HoAu2 in I4/mmm / PBEsol (remark: other calculations of this phase find no net moment) / magnetic moment 3.73 μB per formula unit
Eu3S4 in I-43d / r2SCAN0 (remark: in its own antiferromagnetic order) / magnetic moment 0.00 μB per formula unit
RbNaGe2O5 in Pna21 / HSE06 / net moment m per formula unit 0.00 μ_B
Li5Pd4Pt in P4/m / r2SCAN / net moment 0.00 μB/formula unit
Cs2CeO3 in Cmc21 / r2SCAN / total spin moment per formula unit 0.00 μB
tavorite LiFe(SO4)F in P-1 / r2SCAN+U / net moment m per formula unit 0.00 μ_B
Rb3Ce(PO4)2 in P-3m1 / r2SCAN+U / net moment per formula unit 1.00 μB
Co2RhAl in P4/mmm / LDA (remark: another spin order may be lower) / net magnetisation 2.97 μB per formula unit
orthorhombic MnCoGe / r2SCAN / total magnetic moment 4.01 μB per formula unit
cubic Ba₂NiSeO₆ in Fm3̄m / PBEsol (remark: not the ground state) / net magnetic moment 2.02 μB/formula unit
Ca3PN in Pnma / r2SCAN / total spin moment 0.00 μB/formula unit
monoclinic Y₄InGa in P2₁/m / r2SCAN / net magnetic moment 1.88 μB per formula unit